At the r²SCAN level, Cu3Ge (Imm2) shows a bare intraband plasma frequency ħω_p of 7.44 eV, a smallest principal value of unscreened ħω_p of 7.27 eV, a lowest plasmon energy of 15.21 eV, a Q_LSP (−ε′/ε″) at 633 nm of 0.60, a solar absorptance of an opaque sample of 28 % and a visible light transmittance of a 10 nm film of 20 %.
According to r²SCAN+rVV10, C18H11BrCl2N2O (P-1) has a formation energy per atom of -0.03 eV per atom.